Simulation summary

crystal & space group & system & method & remark & result \\
\hline
CsCl-type CoTi & - & lutetium substitutional on titanium, substitution level 1/16 & DFT (r2SCAN) & doubtful: two programs disagree under PBEsol & net spin moment of the cell 13.45 μB \\
U$_3$As$_4$ (uranium arsenide) & I-43d & yttrium substitutional on uranium, substitution level 1/12 & hybrid DFT (HSE06) & - & net spin moment of the cell 21 μB \\
SrV3O7 & Pmmn & Cl substituting for O (2-fold site), 3.57% Cl & DFT (r2SCAN) & - & net spin moment of the cell 13 μB; largest spin moment on one atom 1.595 μB \\
MgZrTiO$_5$ (magnesium zirconium titanium oxide) & Cm & neutral vacancy on the zirconium sublattice (site 2 of 2), 48-atom simulation cell & MS1 & - & net spin moment of the cell 4 μB; largest spin moment on one atom 0.620 μB \\
Bi$_3$BrO$_4$ & P4/mmm & lead substitutional on bismuth (8-fold site), substitution level 1/12 & vdW-DF & - & net spin moment of the cell 1 μB; largest spin moment on one atom 0.256 μB \\
Li2O & Fm-3m & Hg substituting for Li, 1 in 32 & DFT (PBEsol) & - & net spin moment of the cell 1 μB; largest spin moment on one atom 0.129 μB \\
scheelite-type O$_4$ScV & - & manganese substitutional on vanadium, substitution level 1/4 & r²SCAN+rVV10 & - & net spin moment of the cell 2 μB; largest spin moment on one atom 1.580 μB \\
AgGaTe2 & I-42d & Rh substituting for Ag, 1 in 8 & DFT (r2SCAN) & doubtful: the moment doesn't fit the electron count, so bands are partly filled on this k-mesh & net spin moment of the cell 1.328 μB; largest spin moment on one atom 0.758 μB \\
AsFrSe$_3$ & P2$_1$ & neutral vacancy on the francium sublattice, 30-atom simulation cell & DFT (r2SCAN) & doubtful: the moment doesn't fit the electron count, so bands are partly filled on this k-mesh & net spin moment of the cell 0.657 μB; largest spin moment on one atom 0.056 μB \\
LiYW$_2$O$_8$ (lithium yttrium tungsten oxide) & P2/c & mercury substitutional on lithium, substitution level 1/4 & DFT (r2SCAN) & - & net spin moment of the cell 1 μB; largest spin moment on one atom 0.214 μB \\
post-perovskite GeMgO$_3$ & - & indium substitutional on germanium, doped with 8.33% indium & DFT (PBEsol) & - & net spin moment of the cell 0.967 μB; largest spin moment on one atom 0.074 μB \\
Mo$_3$Se$_7$TeW & P3m1 & indium substitutional on tungsten, substitution level 1/4 & HSE06+D3(BJ) & doubtful: the moment doesn't fit the electron count, so bands are partly filled on this k-mesh & net spin moment of the cell 1.5 μB; largest spin moment on one atom 0.193 μB \\
As$_2$Ba$_2$Ge & P2$_1$/c & silicon substitutional on arsenic (site 2 of 2), substitution level 1/16 & DFT (r2SCAN) & - & net spin moment of the cell 1 μB; largest spin moment on one atom 0.151 μB \\
FeAsO4 & P-1 & neutral O vacancy (site 2 of 4), 36-atom cell & vdW-DF2 & - & net spin moment of the cell 0.001 μB; largest spin moment on one atom 3.886 μB \\
NiAs-type BaO & - & tungsten substitutional on barium, substitution level 1/18 & DFT (r2SCAN) & doubtful: the moment doesn't fit the electron count, so bands are partly filled on this k-mesh & net spin moment of the cell 2.724 μB; largest spin moment on one atom 1.245 μB \\
Ba$_2$S$_4$Si & Ama2 & neutral vacancy on the barium sublattice (6-fold site), 28-atom simulation cell & DFT (PBEsol) & - & net spin moment of the cell 2 μB; largest spin moment on one atom 0.182 μB \\